| Crystal | Space group | Case | Method | Remark | Result | experimental value |
|---|---|---|---|---|---|---|
| Pb2ScInS5 | Cmc21, orthorhombic | - | DFT (r2SCAN) | - | volume 24 Å³/atom | - |
| SrLa5Au6 | C2/m, monoclinic | platinum incorporated on the gold sublattice (Pt_{Au}) (next to 6 Au, 6 La and 2 Sr), sublattice concentration 1/18 | mBEEF | doubtful: it includes the strain energy of another functional's geometry | substitution energy -0.4 eV | - |
| Sc7GaS5 | Cmcm, orthorhombic | - | DFT (r2SCAN) | - | states at the Fermi level 0.60 per eV per atom | - |
| CsCdAlAs2(1 0 0) surface | Pnma, orthorhombic | - | r²SCAN+rVV10 | - | surface ionization energy 2.5 eV | - |
| tetragonal TlInSe2 | - | - | r²SCAN0 | - | bulk modulus 29 GPa | - |
| GaAl4As3Sb2 | I-4m2, tetragonal | - | PET-MAD-S 1.6 (machine-learned potential) | - | shear modulus (Hill average) 34.09 GPa; Young's modulus (Hill average) 86.01 GPa; elastic constant C11 110.8 GPa; elastic constant C12 24.00 GPa; elastic constant C13 44.67 GPa; elastic constant C33 92.39 GPa | - |
| Cu2MgGeTe4 | I-42m, tetragonal | - | r²SCAN+SOC | The undoped crystal's own electrons and holes change the coefficient by 10 μV/K or more up to 10¹⁸ per cm³ at 300 K, up to 10¹⁹ at 600 K and up to 10²⁰ at 900 K, and the second set's often at heavier doping and lower temperature too. Those values hang on the gap, and on giving electrons and holes the same relaxation time. r2SCAN usually makes a gap too narrow. HSE06 gives these bands a gap of 0.71 eV | undoped conductivity over relaxation time (300 K) 0.019 ×10¹⁸ per Ω m s; undoped conductivity over relaxation time (600 K) 0.49 ×10¹⁸ per Ω m s; undoped conductivity over relaxation time (900 K) 1.8 ×10¹⁸ per Ω m s | - |
| InGa2BAs3P | Cm | - | DFT (r2SCAN) | - | lowest optical phonon at the zone centre (negative if imaginary) 53.75 cm⁻¹ | - |
| CoRhIr | P3m1 | - | DFT (r2SCAN) | - | wavelength (dip in reflectance) 390 nm; reflectance (dip in reflectance) 68 % | - |
| Ni3V2O8 | Cmce | - | DFT (r2SCAN) | - | elastic constant C33 243 GPa; elastic constant C44 65.7 GPa; elastic constant C66 69.7 GPa | - |
| CaIn2P2 | P63/mmc, hexagonal | - | r²SCAN+SOC | The undoped crystal's own electrons and holes change the coefficient by 10 μV/K or more up to 10¹⁸ per cm³ at 900 K, and the second set's often at heavier doping and lower temperature too. Those values hang on the gap, and on giving electrons and holes the same relaxation time. r2SCAN usually makes a gap too narrow | undoped Seebeck coefficient (600 K) 89 μV/K; undoped Seebeck coefficient (900 K) 57 μV/K | - |
| AmCdBi2 | I4/mmm, tetragonal | - | r²SCAN+rVV10 | - | states at the Fermi level 0.40 per eV per atom | - |
| ameghinite (NaB3O3(OH)4) | - | - | DFT (r2SCAN) | - | shear modulus 17.7 GPa; Young's modulus 45.7 GPa; Poisson ratio 0.29; density 2.08 g/cm³; hydrostatic bulk modulus 32.8 GPa; universal anisotropy index 1.9 | density = 2.03 g/cm³ (ameghinite, single crystal) |
| glassy Al0.56B0.22Y0.22O1.5 | - | - | r²SCAN+rVV10 | a learned potential made the glass | density 3.548 g/cm³; Young's modulus 116.317 GPa; mean coordination of the cations 4.692; mean bond length 1.907 Å; formation energy -3.236 eV/atom | - |
| YNbSi | P4/nmm | - | hybrid DFT (HSE06) | - | formation energy -0.7 eV/atom | - |
| Sr3LaFe2Ta2O12 | P1, triclinic | - | r²SCAN+U | - | hole mass (at 6° from [111]) 7.3 m_e; hole mass (at 16° from [10−1]) 46 m_e | - |